DFT results

Q: What does DFT (LDA) give for intermetallic Mg₃Pt₂Au in P4/mmm, tetragonal ((110)-plane biaxial strain: +1.5%)?
A: The near-Fermi-level density of states (DOS, window half-width ≈ 0.2 eV) is 0.250 states/eV per atom.

Q: What does r2SCAN+D3(BJ)-ATM give for Nb₂HfSi₂C₅ in P3m1, trigonal?
A: The near-Fermi-level density of states (DOS, window half-width ≈ 0.2 eV) is 0.330 states/eV per atom.

Q: What does DFT-PBEsol give for TlZr₂N MAX phase?
A: The near-Fermi-level density of states (DOS, window half-width ≈ 0.2 eV) is 0.427 states/eV per atom.

Q: What does DFT-r2SCAN give for TaGeSe₂ in P6₃/mmc, hexagonal?
A: The near-Fermi-level density of states (DOS, window half-width ≈ 0.2 eV) is 0.420 states/eV per atom, the Hill-averaged shear modulus G_H is 33.38 GPa, the Young's modulus E in the Hill approximation is 86.32 GPa, the stiffness matrix element C11 is 141.7 GPa, the stiffness matrix element C12 is 41.38 GPa and the stiffness matrix element C13 is 20.40 GPa.

Task: estimate the LAK result for hafnium tantalum gallium carbide (HfTaGaC) in P3̄m1, trigonal.
Answer: near-Fermi-level density of states (DOS, window half-width ≈ 0.2 eV) 0.275 states/eV per atom

Task: estimate the HSEsol result for Mn6GaGe in P4/mmm (+2% biaxial strain in the (100) plane).
Answer: near-Fermi-level density of states (DOS, window half-width ≈ 0.2 eV) 0.354 states/eV per atom, spin polarisation of the electronic states near the Fermi level 15.15 % and highest spin moment of any atom 4.450 μ_B

Q: What does LDA (VWN) give for Ti2SSeTe2 in P3m1 (-3.6% biaxial strain in the (0001) plane)?
A: The near-Fermi-level density of states (DOS, window half-width ≈ 0.2 eV) is 0.485 states/eV per atom.

Q: What does r2SCAN+rVV10 give for intermetallic InFeRh₄Al₂ in P4/mmm, tetragonal (remark: not the ground state)?
A: The near-Fermi-level density of states (DOS, window half-width ≈ 0.2 eV) is 0.471 states/eV per atom, the spin polarisation of the electronic states near the Fermi level is -36.47 % and the highest spin moment of any atom is 3.477 μ_B.

Q: What does HISS give for gold gallium tin antimonide (Au₄GaSnSb₂) in I4/mmm, tetragonal (remark: doubtful)?
A: The near-Fermi-level density of states (DOS, window half-width ≈ 0.2 eV) is 0.409 states/eV per atom.

Q: What does DFT (LDA) give for the (100) surface of Ge5Si3C2 in Imm2 (5.4 Å film) (remark: doubtful: the cells may differ in a second way, such as a distortion that only some of them made, so their differences needn't come from the stated change)?
A: The near-Fermi-level density of states (DOS, window half-width ≈ 0.2 eV) is 0.362 states/eV per atom.

Task: estimate the DFT-r2SCAN result for a (110) slab of intermetallic Ti₃Sn (with a thickness of about 10 Å).
Answer: near-Fermi-level density of states (DOS, window half-width ≈ 0.2 eV) 1.093 states/eV per atom

Q: What does DFT-r2SCAN give for intermetallic LaCuAl₂Ga in I4mm, tetragonal ((001)-plane biaxial strain: +1.5%)?
A: The near-Fermi-level density of states (DOS, window half-width ≈ 0.2 eV) is 0.283 states/eV per atom, the E(ε) − E(0) is 3.431 meV/atom and the half-trace of the in-plane stress tensor (compression negative) is 1.934 GPa.

Q: What does DFT-r2SCAN give for intermetallic CaPdCu in Imma, orthorhombic?
A: The near-Fermi-level density of states (DOS, window half-width ≈ 0.2 eV) is 0.288 states/eV per atom, the direction-averaged Drude plasma frequency is 4.434 eV and the directionally averaged resistivity–mean free path product is 18.04 10⁻¹⁶ Ω m².

Task: estimate the OFR2 result for intermetallic Ti₃RuZn₂ in P4/mmm, tetragonal (uniaxially strained by +3% along [001]).
Answer: near-Fermi-level density of states (DOS, window half-width ≈ 0.2 eV) 0.482 states/eV per atom

Task: estimate the DFT (LDA) result for titanium nickel arsenide (Ti₂NiAs) in P2₁/m, monoclinic.
Answer: near-Fermi-level density of states (DOS, window half-width ≈ 0.2 eV) 0.894 states/eV per atom

Task: estimate the MS1 result for Nb₂CSb in R3̄m, rhombohedral.
Answer: near-Fermi-level density of states (DOS, window half-width ≈ 0.2 eV) 0.683 states/eV per atom and Fermi-surface average of v_F 4.438 10⁵ m/s

Task: estimate the PBEsol+SOC result for Mn2FeNi2CoAl2 in P-4m2.
Answer: near-Fermi-level density of states (DOS, window half-width ≈ 0.2 eV) 0.573 states/eV per atom, highest spin moment of any atom 2.910 μ_B and maximum absolute site-resolved orbital moment m_orb 0.037 μ_B

Q: What does DFT-HSE06 give for a (110) slab of intermetallic Nb₃In in P4/mmm, tetragonal (12.0-Å-thick slab)?
A: The near-Fermi-level density of states (DOS, window half-width ≈ 0.2 eV) is 0.642 states/eV per atom.

When unstrained MnAlGe (Cu2Sb type, P4/nmm) is measured, the ordered moment is 1.7 μB (for Mn, M(I) site).
Q: What does AM05 give for Cu2Sb-type MnAlGe in P4/nmm (-1% uniaxial strain along [001])?
A: The near-Fermi-level density of states (DOS, window half-width ≈ 0.2 eV) is 0.503 states/eV per atom, the spin polarisation of the electronic states near the Fermi level is -6.37 % and the highest spin moment of any atom is 2.112 μ_B.

Q: What does DFT-HSE06 give for intermetallic TaCo₃ in Pmmn, orthorhombic?
A: The near-Fermi-level density of states (DOS, window half-width ≈ 0.2 eV) is 0.411 states/eV per atom, the spin polarisation of the electronic states near the Fermi level is -27.12 % and the highest spin moment of any atom is 1.855 μ_B.

Task: estimate the DFT-PBEsol result for Fe4CoSn2 in R-3m.
Answer: near-Fermi-level density of states (DOS, window half-width ≈ 0.2 eV) 0.672 states/eV per atom, spin polarisation of the electronic states near the Fermi level -13.69 % and highest spin moment of any atom 2.450 μ_B

Task: estimate the DFT-r2SCAN result for In6Ag2Ga in P-3m1 (on the lattice of Mg6Ag2Ga).
Answer: near-Fermi-level density of states (DOS, window half-width ≈ 0.2 eV) 0.322 states/eV per atom

Task: estimate the AM05 result for KScPb2O6 in P4/mmm (at 6 GPa).
Answer: near-Fermi-level density of states (DOS, window half-width ≈ 0.2 eV) 0.120 states/eV per atom

Q: What does rSCAN give for intermetallic W₂RuCu in Cmmm, orthorhombic (at the lattice parameters of W₂RuPt)?
A: The near-Fermi-level density of states (DOS, window half-width ≈ 0.2 eV) is 0.602 states/eV per atom.